r²SCAN+rVV10 gives SrCaTeSe (R3m) (at 600 K) a cubic anharmonic force as a percentage of the harmonic force at classical thermal displacements of 27, a four-phonon share of heat-carrying phonon scattering in per cent of 17 and a Wigner coherence term as a percentage of total κL of 5.